Calculated properties

compound & symmetry & system & method & remark & result \\
\hline
zinc-blende AlP & F-43m & Al on P's site & hybrid DFT (HSE06) & further charges may be stable & transition level above valence band (+4/+1) 0.46 eV; transition level below conduction band (+4/+1) 1.83 eV; transition level above valence band (+1/0) 1.16 eV; transition level below conduction band (+1/0) 1.14 eV; transition level above valence band (0/-1) 1.52 eV; transition level below conduction band (0/-1) 0.77 eV \\
A-type La2O3 & - & vacancy–Ge complex (Vac_La–Ge_La) & hybrid DFT (HSE06) & the host may rearrange around Ge_La–v_La(+1); the host may rearrange around Ge_La–v_La(0); Ge_La–v_La can rearrange into a lower defect & transition level above valence band (+1/0) 1.27 eV; transition level below conduction band (+1/0) 4.04 eV \\
skutterudite Co2Ge3S3 & R-3 & N on S's site, site 18f at 0.02 0.84 0.83 & r2SCAN with HSE06 band edges & - & transition level above valence band (0/-1) 0.01 eV; transition level below conduction band (0/-1) 1.18 eV \\
amorphous Y2O3 & - & Y vacancy, mean over sites & DFT (r2SCAN) & the same calculation in HSE06 failed its lab check; a learned potential made the glass & transition level above valence band (-1/-2) 0.98 eV; transition level above valence band (-2/-3) 0.92 eV; transition level above valence band (-1/-3) 0.95 eV \\
alpha-ZnP2O6 & C2/c & Zn vacancy defect (Vac_Zn) & r2SCAN with HSE06 band edges & - & transition level above valence band (-1/-2) 2.57 eV; transition level below conduction band (-1/-2) 4.51 eV \\
monoclinic HfO2 & - & S–S complex (S_O–S_O) & PBE0 & a level of S_O–S_O may be missing & transition level above valence band (+4/+2) 1.90 eV; transition level above valence band (+2/0) 2.84 eV; transition level above valence band (0/-1) 5.90 eV \\
3R-MoSeS & - & substitutional Nb on the Mo site (Nb_Mo) & hybrid DFT (HSE06) & - & transition level above valence band (0/-1) 0.08 eV; transition level below conduction band (0/-1) 1.29 eV \\
Lu2WO6 & P2_12_12_1 & substitutional F on the O site (F_O), crystallographic site 4a located at 0.09, 0.84, 0.03 & r2SCAN with HSE06 band edges & further charges may be stable & transition level above valence band (+1/0) 4.03 eV \\
SrPTe3 & P2_1/c & substitutional N on the P site (N_P) & r2SCAN+rVV10 with HSE06 band edges & - & transition level above valence band (+2/+1) 0.17 eV; transition level below conduction band (+2/+1) 1.68 eV; transition level above valence band (+1/0) 0.38 eV; transition level below conduction band (+1/0) 1.47 eV; transition level above valence band (0/-1) 1.32 eV; transition level below conduction band (0/-1) 0.53 eV \\
SrZr(PO4)2 & P-1 & F on O's site, site 2i at 0.31 0.9 0.58 & r2SCAN with HSE06 band edges & - & transition level above valence band (+1/-1) 4.47 eV; transition level below conduction band (+1/-1) 1.62 eV \\
BaYCuTe3 & Cmcm & Ba antisite on the Y site (Ba_Y) & r2SCAN+rVV10 with HSE06 band edges & - & transition level above valence band (0/-1) 0.02 eV; transition level below conduction band (0/-1) 1.14 eV \\
ScVO4 & Cmcm & F on O's site, site 8f at 0 0.24 0.04 & hybrid DFT (HSE06) & - & transition level above valence band (+1/0) 2.97 eV; transition level below conduction band (+1/0) 1.66 eV; transition level above valence band (0/-1) 4.44 eV; transition level below conduction band (0/-1) 0.19 eV \\